## Cd2Ni3O8 (C2/m), temperature: 600, bands: hse06, carriers: holes, doping: 19
r²SCAN's bands fitted to HSE06's (with spin-orbit coupling) results
bandgap of the input band structure (HSE06 with SOC): 2.14 eV

## rock-salt BaTe (Fm-3m)
r²SCAN's bands fitted to HSE06's (with spin-orbit coupling) results
bandgap of the input band structure (HSE06 with SOC): 2.01 eV

## zinc-blende BePo
r²SCAN's bands fitted to HSE06's (with spin-orbit coupling) results
bandgap of the input band structure (HSE06 with SOC): 1.40 eV

## tetradymite-type Bi2Te2Se (R-3m), temperature: 300, bands: hse06, carriers: holes, doping: 19
r²SCAN's bands fitted to HSE06's (with spin-orbit coupling) results
bandgap of the input band structure (HSE06 with SOC): 0.21 eV